Calculated properties

Formula & Space group & Case & Theory & Remark & Defect formation enthalpy ΔHf [eV] \\
\hline
YScAuAg & F4̄3m & Oᵢ (q = 0), 32-atom cell, μi = μi(pure element) & PBEsol & doubtful: a label or description may not fit the structure that was computed & -3.84 \\
brannerite-type ZnV2O6 & C2/m & neutral Zn vacancy, Zn-rich & r²SCAN & - & 6.55 \\
In₂Ga₃As₄Sb & I4̄m2 & Sb_Ga (q = 0) (site 2 of 2), 30-atom cell, μi = μi(pure element) & HSE06 & doubtful: it includes the strain energy of another functional's geometry & 2.58 \\
La₂Ag₄InGa₃ & P4̄m2 & V_Ga (q = 0) (4-fold site), 30-atom cell, μi = μi(pure element) & HSE06 & doubtful: it includes the strain energy of another functional's geometry & 1.51 \\
MgZnHfO4 & Imma & neutral Zn-on-Mg antisite, 28-atom cell, from the pure elements & PBEsol & - & 2.84 \\
Ta3W5C3N5 & Pm & neutral N vacancy (site 4 of 5), 32-atom cell, from the pure elements & PBEsol & - & 0.55 \\
CsIrS₂ & P6₃/mmc & V_S (q = 0), 32-atom cell, μi = μi(pure element) & PBEsol & - & 3.09 \\
CaAg₂ & Imma & V_Ag (q = 0), Ag-rich limit, 24-atom supercell & r²SCAN & - & 0.78 \\
Cd₂TeSe & P3m1 & V_Se (q = 0), in the selenium-rich limit & r2SCAN+rVV10 & - & 3.00 \\
Hf3TiC2N2 & C2/m & neutral Hf vacancy (site 3 of 4), 48-atom cell, from the pure elements & r2SCAN+SOC & doubtful: it includes the strain energy of another functional's geometry & 2.52 \\
MgHf₂Pd₉ & P4/mmm & V_Pd (q = 0) (site 3 of 4), 24-atom cell, μi = μi(pure element) & PBEsol & - & 2.24 \\
Pt₂Te₃ & R3̄m & V_Pt (q = 0), 6c position, (x, y, z) = (0, 0, 0.15), platinum-rich environment & r2SCAN+rVV10 & - & 2.18 \\
NaBaBO₃ & C2/m & V_Ba (q = 0), 48-atom cell, μi = μi(pure element) & PBEsol & - & 8.34 \\
Pt₄S₂Se₅Te & P3m1 & V_Se (q = 0) (site 2 of 5), 36-atom cell, μi = μi(pure element) & r2SCAN+D3(BJ) & - & 2.07 \\
CaMgGe & P4/nmm & neutral Ge interstitial, 48-atom cell, from the pure elements & r2SCAN+rVV10 & - & 1.65 \\
W₃MoSi₈ & P4/mmm & Mo_W (q = 0) (site 2 of 2), 48-atom cell, μi = μi(pure element) & rev-vdW-DF2 & doubtful: it includes the strain energy of another functional's geometry & -0.57 \\
RbKS & Pnma & V_K (q = 0), in the potassium-rich limit & r2SCAN+rVV10 & - & 2.94 \\
Ga₄TeSe₃ & P2₁/m & Se_Ga (q = 0) (site 1 of 4), 32-atom cell, μi = μi(pure element) & r2SCAN+D3(BJ) & - & 2.45 \\
silver metagermanate & P2₁2₁2₁ & V_Ag (q = 0), Wyckoff 4a, (x, y, z) = (0.02, 0.1, 0.27), Ag-rich chemical potentials & r²SCAN & - & 0.91 \\
Co₂GaGe & Fm3̄m & V_Ga (q = 0), 32-atom cell, μi = μi(pure element) & PET-OMat-S (machine-learned potential) & - & 0.71 \\
chromium difluoride & P2₁/c & V_Cr (q = 0), in the chromium-rich limit & r2SCAN+U & - & 1.72 \\
Y2Pd6P3 & P31m & neutral P interstitial, 33-atom cell, from the pure elements & WC & doubtful: it includes the strain energy of another functional's geometry & -0.32 \\
LaRu2GeN & Cmcm & neutral Ge vacancy, 30-atom cell, from the pure elements & PBEsol & - & 3.84 \\
Ga₂AlAs₃ & P2₁ & Ga_Al (q = 0), 72-atom cell, μi = μi(pure element) & r²SCAN & - & 0.34 \\